crystal & space group & method & strongest Raman line [cm-1] & strongest Raman line percent of area & strongest Raman line efficiency [×10⁻⁹ per cm per sr] & total Raman efficiency [×10⁻⁹ per cm per sr] & mean electronic permittivity & lab value \\
\hline
NH4ZnBP2O8 & P-1, no. 2 & r²SCAN & 3160 & 11 & 23 & 200 & 2.43 & - \\
InGaSiF6 & P3m1, no. 156 & r²SCAN & 54 & 38 & 50 & 130 & 2.86 & - \\
MgHgSi2P4 & I-4, no. 82 & r²SCAN & 71 & 19 & 590 & 3000 & 9.74 & - \\
Au3NbTe4 & P-43m, no. 215 & r2SCAN+rVV10 and r2SCAN & 157 & 57 & 14000 & 24000 & 10.20 & - \\
LaGeSbO6 & P312, no. 149 & r²SCAN & 704 & 61 & 170 & 280 & 3.69 & - \\
HgMoO4 & C2/c, no. 15 & r²SCAN & 932 & 25 & 930 & 3800 & 4.95 & - \\
Li8SnO6 & R-3 & r²SCAN & 648 & 37 & 43 & 120 & 3.06 & - \\
YScO3 & P6_3cm, no. 185 & r²SCAN & 496 & 28 & 100 & 360 & 3.97 & - \\
cubic La2O3 & - & r²SCAN & 299 & 51 & 300 & 600 & 3.99 & La2O3 (P-3m1): electronic permittivity 4 (from refractive index squared) \\
MgZnCo4S8 & F-43m, no. 216 & r²SCAN & 282 & 58 & 5200 & 8900 & 11.34 & - \\
ZnAlSbTe & R3m & r2SCAN+rVV10 and r2SCAN & 325 & 33 & 410 & 1300 & 9.02 & - \\
Ag2ScInS4 & I-4 & r²SCAN & 272 & 47 & 2700 & 5700 & 6.01 & - \\